Computed values

Formula; Space group; Case; Functional; Remark; Result
La2Zn4Ga3Ge; P-4m2; -; r2SCAN; -; orbital-resolved DOS at EF for Ge 4p (eV⁻¹ per Ge atom) 0.26
C6HBr2N3O6; C2; at 4.5 GPa; HSE06+D3(BJ); without LO-TO splitting; highest Γ-point phonon frequency 3298 cm⁻¹
orthorhombic barium germanate; -; temperature: 300; Boltzmann equation in r2SCAN; -; "directionally averaged lattice contribution to the thermal conductivity at 300 K (DFT, r2SCAN) 1.5 W m-1 K-1; lowest directional κL at 300 K (r2SCAN, phonon BTE) 1.08 W m-1 K-1; κph anisotropy ratio (max/min, 300 K, r2SCAN-BTE) 1.88; average phonon linewidth-to-frequency ratio at 300 K from the Boltzmann transport equation with r2SCAN 4.22 %; off-diagonal fraction κOD/κL at 300 K (BTE, r2SCAN) 17.46 %"
Pt3Sn2S2; R-3m; -; HSE06; -; ΔHf -0.45 eV/atom
Ag2ZnVTe4; I-4; -; r2SCAN; -; lowest ω_opt(Γ) (< 0 if imaginary) 33.13 cm⁻¹
CsMnP4O12; P21; -; r2SCAN+U; -; elastic modulus c46 -8.0 GPa
Sr2(O2)F2; C2/m; 300 K; r2SCAN; -; "frequency at which the normalised accumulated lattice thermal conductivity for 100 nm crystallites reaches 50% 87 cm⁻¹; frequency at which the normalised accumulated lattice thermal conductivity for 100 nm crystallites reaches 90% 174 cm⁻¹"
Ag3CuIn4Te8; P-4; -; r2SCAN+rVV10 and r2SCAN; -; average electronic dielectric constant 10.44
Ba3YInS6; R-3c; -; r2SCAN+rVV10; -; "root-mean-square displacement of sulfur along the c axis at 298 K 0.092 Å; rms thermal displacement of S atoms normal to the c axis at 298 K 0.100 Å"
CaMgAsBr; R-3m; -; r2SCAN+rVV10; -; effective mass of holes in the a–b plane 0.82 m_0
NbO on 3C-SiC(110); -; -; r2SCAN; -; energy per unit interface area 0.37 J m⁻²
Al2WO6; P-31m; electrons as charge carriers; HSE06+SOC; -; "thermoelectric power (TEP) at 900 K with doping of 1e+18 per cubic centimetre -841 uV/K; thermoelectric power (TEP) at 900 K with doping of 1e+19 per cubic centimetre -643 uV/K; thermoelectric power (TEP) at 900 K with doping of 1e+20 per cubic centimetre -444 uV/K; thermoelectric power (TEP) at 900 K with doping of 1e+21 per cubic centimetre -247 uV/K"